Computed values

At the r2SCAN+rVV10 level, TlGaGeTe3 (Cmcm, orthorhombic) shows a germanium 4s occupation number per atom of 1.9, a Ge 4s-band center vs. E_F (occupied states) of -7.06 eV, a germanium 4p occupation number per atom of 2.1, a tellurium 5s occupation number per atom of 1.7, a Te 5s-band center vs. E_F (occupied states) of -11.11 eV and a tellurium 5p occupation number per atom of 4.2.
According to r2SCAN meta-GGA, BaBi2Al4O12 (I4/m) has an aluminum 3p occupation number per atom of 0.6, an Al 3p-band center vs. VBM (occupied states) of -3.55 eV, an oxygen 2p occupation number per atom of 5.1 and an O 2p-band center vs. VBM (occupied states) of -2.34 eV.
According to r2SCAN meta-GGA, KPr(SO4)2 (P-1, triclinic) has a potassium 3p occupation number per atom of 6.0, a K 3p-band center vs. VBM (occupied states) of -10.38 eV, a praseodymium 5d occupation number per atom of 1.1, a Pr 5d-band center vs. VBM (occupied states) of -3.75 eV, a sulfur 3p occupation number per atom of 1.2 and a S 3p-band center vs. VBM (occupied states) of -5.97 eV.
According to r2SCAN+rVV10, Na3Tl3SrI8 (R-3m) has a thallium 6s occupation number per atom of 2.0, a Tl 6s-band center vs. VBM (occupied states) of -4.03 eV, a thallium 6p occupation number per atom of 0.9, an iodine 5p occupation number per atom of 5.5 and an I 5p-band center vs. VBM (occupied states) of -1.57 eV.
At the r2SCAN+rVV10 level, C9H25IN3NaO (C2/m) shows a carbon 2p occupation number per atom of 3.0, a C 2p-band center vs. VBM (occupied states) of -5.28 eV, an oxygen 2p occupation number per atom of 5.1, an O 2p-band center vs. VBM (occupied states) of -5.01 eV, a nitrogen 2p occupation number per atom of 3.4 and a N 2p-band center vs. VBM (occupied states) of -3.82 eV.
At the r2SCAN+rVV10 level, AgSe6I2 (P-1) shows a silver 4d occupation number per atom of 9.7, an Ag 4d-band center vs. E_F (occupied states) of -3.91 eV, a selenium 4p occupation number per atom of 4.0, an iodine 5p occupation number per atom of 5.4 and an I 5p-band center vs. E_F (occupied states) of -1.86 eV.
At the r2SCAN+rVV10 level, Sr4GeTe5 (I4, tetragonal) shows a germanium 4s occupation number per atom of 1.9, a Ge 4s-band center vs. VBM (occupied states) of -6.60 eV, a germanium 4p occupation number per atom of 2.0, a tellurium 5s occupation number per atom of 1.8, a Te 5s-band center vs. VBM (occupied states) of -9.92 eV and a tellurium 5p occupation number per atom of 5.2.
According to r2SCAN+rVV10, C14H16O2 (P21) has a carbon 2p occupation number per atom of 2.8, a C 2p-band center vs. VBM (occupied states) of -4.50 eV, a hydrogen 1s occupation number per atom of 0.7, a H 1s-band center vs. VBM (occupied states) of -4.98 eV, an oxygen 2p occupation number per atom of 4.5 and an O 2p-band center vs. VBM (occupied states) of -3.37 eV.